Simulation summary

Crystal, Symmetry, Method, Wavelength of the dip in R(λ) [nm], Reflectance at the dip minimum [%]
Pt2VGa, P4/mmm, DFT (r2SCAN), 630, 51
quaternary Heusler MnFeCoGa, -, DFT (r2SCAN), 450, 48
cubic MnCoNiGa, "F4̄3m, No. 216", DFT (r2SCAN), 450, 36
Ba3Ge2Bi3, C2/m, r2SCAN+rVV10, 570, 41
Y5Si2Bi2, Cmce, r2SCAN+rVV10, 420, 37
tetragonal Pt₂MnAl, "P4/mmm, No. 123", DFT (r2SCAN), 500, 43
tetragonal MgIr₄Ge₆, "I4̄2m, No. 121", DFT (r2SCAN), 600, 39
hexagonal SrNiAl₉, "P6₃/mmc, No. 194", DFT (r2SCAN), 700, 66
cubic NbCr₄Al, "F4̄3m, No. 216", DFT (r2SCAN), 410, 55
TiVMnN, I4mm, DFT (r2SCAN), 490, 48
monoclinic Y₆C₂AsS₃, "C2/m, No. 12", DFT (r2SCAN), 400, 24
monoclinic YSeS, "P2₁/c, No. 14", DFT (r2SCAN), 700, 42
rhombohedral BaZn₃Sn₃, "R3̄m, No. 166", DFT (r2SCAN), 690, 54
hexagonal Sr₂Ag₇Al₁₂, "P6̄, No. 174", DFT (r2SCAN), 700, 63
rhombohedral Ca₂RhP, "R3m, No. 160", r2SCAN+rVV10, 520, 34
orthorhombic Mg₅TiZn₆, "Cmmm, No. 65", DFT (r2SCAN), 570, 65
hexagonal BaHfAu₂Ga₂, "P6̄m2, No. 187", DFT (r2SCAN), 570, 43
tetragonal La₂NiZn₃Ga₄, "P4̄m2, No. 115", DFT (r2SCAN), 390, 48
VMo2, Cmcm, DFT (r2SCAN), 410, 54
BaAgInSn2, I-4m2, DFT (r2SCAN), 490, 54
rhombohedral MgPd₂Zn₂Ga₂, "R3̄m, No. 166", DFT (r2SCAN), 420, 58
rhombohedral In₆Ga₈Sn, "R3̄, No. 148", DFT (r2SCAN), 410, 71
Mg3Ga8, Immm, DFT (r2SCAN), 740, 61
monoclinic Rh₃Zn₈, "C2/m, No. 12", DFT (r2SCAN), 400, 42
UPS, P4/nmm, DFT (r2SCAN), 480, 29
cubic LaRuSn₃, "Pm3̄n, No. 223", DFT (r2SCAN), 430, 46
BaCaSn4, F-43m, DFT (r2SCAN), 420, 53
triclinic Nb₂V₅Mo₄, "P1̄, No. 2", DFT (r2SCAN), 410, 55
orthorhombic Sc₄AsSe₂, "Cmcm, No. 63", DFT (r2SCAN), 410, 25
cubic CaYIr, "F4̄3m, No. 216", DFT (r2SCAN), 490, 29
Mn5GaS8, F-43m, DFT (r2SCAN), 620, 16
hexagonal LaAlBi₂, "P6/mmm, No. 191", r2SCAN+rVV10, 500, 49